Computed values

Ag2SrSe2 (space group P-3m1, no. 164) was studied in hybrid DFT (HSE06), where its volume of the unit cell (Z = 1) equals 125.1 Å³.
Within DFT (PBEsol), Sc3SiO (space group Pm-3m, no. 221) is found to have a volume of the unit cell of 77.72 Å³ and a number of formula units Z of 1.
L12 Al3Sc (space group Pm-3m, no. 221) was studied in SevenNet-0 (machine-learned potential), where its volume of the unit cell equals 69.86 Å³, its number of atoms in the cell equals 4 and its volume per atom equals 17.46 Å³.
Within DFT (PBE), δ-TaN (space group Fm-3m, no. 225) is found to have a volume of the unit cell (Z = 4) of 86.13 Å³.
CrB-type CoY (space group Cmcm, no. 63) was studied in DFT (r2SCAN), where its volume of the unit cell equals 160.7 Å³ and its number of formula units Z equals 4.
ScMgNO (space group Pmma, no. 51) was studied in DFT (PBEsol), where its volume of the unit cell (Z = 2) equals 97.90 Å³ and its volume per atom equals 12.24 Å³.
Within r2SCAN+rVV10, AlSe2 (space group C2/m, no. 12) is found to have a volume of the unit cell (12 atoms) of 289.7 Å³ and a volume per atom of 24.14 Å³.
KHg2 (space group Imma) was studied in DFT (PBEsol), where its volume of the unit cell (Z = 4) equals 360.5 Å³ and its volume per atom equals 30.04 Å³.